formula, symmetry, method, remark, result
Co₁₃Fe₃, No. 38, MACE-MPA-0 (machine-learned potential), -, G_H 67.19 GPa; Hill-averaged Young's modulus 177.2 GPa; ν (Hill average) 0.319; polycrystalline longitudinal elastic wave velocity v_l 5.392 km s⁻¹; S-wave velocity of the polycrystalline material 2.782 km s⁻¹; elastic Debye temperature θ_D 414.9 K
HfCuIn, No. 189, SevenNet-0 (machine-learned potential), doubtful: it relaxed to a cell whose proportions differ from the given one's by over 8%, G_H 17.84 GPa; Hill-averaged Young's modulus 50.87 GPa; c11 136.0 GPa; c12 96.82 GPa; c13 109.7 GPa; c33 119.1 GPa